Simulation summary

- NbVMo2 in Fm-3m: r2SCAN Nb 4d partial density of states at the Fermi level per eV per Nb atom 0.38, V 3d partial density of states at the Fermi level per eV per V atom 0.62, Mo 4d partial density of states at the Fermi level per eV per Mo atom 0.45
- amorphous AlLuO3 on GaSb: r2SCAN (remark: a learned potential made the glass; this method failed its lab check) gate insulator density ρ$_{ins}$ 6.543 g/cm3, ion-clamped dielectric constant of the insulator 3.216
- tetragonal Ba$_{3}$GaO$_{5}$ in I4/mcm, tetragonal: r2SCAN (ρλ)_max (worst transport axis) 75.4 ×10⁻¹⁶ Ω m², current spin polarisation P -100 %
- Sr3Fe2GeO9 in P-3m1: r²SCAN+U ε$_{2}$^inter(3 eV) 7.0, ε$_{2}$^inter(5 eV) 0.77
- orthorhombic Ca$_{3}$IrN$_{3}$ in Cmcm, orthorhombic: r2SCAN ħω_p (intraband, unscreened) 1.51 eV, minimum Drude plasma frequency over polarization directions 0.69 eV, lowest volume plasmon energy E$_{p}$ 5.18 eV, percentage of solar radiation absorbed by an opaque slab 75 %, fraction of daylight transmitted by a 10-nm-thick film 79 %, spectral width of the indefinite-permittivity range 0.21 eV
- amorphous Ge19In13Se68: r²SCAN with HSE06's shift (remark: a learned potential made the glass) refractive index at a wavelength of 1550 nm 2.661
- tetragonal LaYV$_{2}$O$_{8}$ in I$\bar{4}$, tetragonal, (100) plane strained biaxially by -3%, remaining dimensions unchanged: PBEsol static ε$_{r}$ 17
- rhombohedral WSTe in R3m, rhombohedral, biaxial ε$_{∥}$ = +1%, (0001) plane: r²SCAN+D3(BJ) lowest zone-center optical phonon frequency (negative if imaginary) 21.06 1/cm